When SrAg2MgCl6 (R3) is calculated with r2SCAN+rVV10, the electrons per atom (filled shells, Ag 4d) is 9.9, the band centre from the valence band top (filled shells, Ag 4d) is -1.71 eV, the electrons per atom (filled shells, Cl 3p) is 5.7 and the band centre from the valence band top (filled shells, Cl 3p) is -2.77 eV.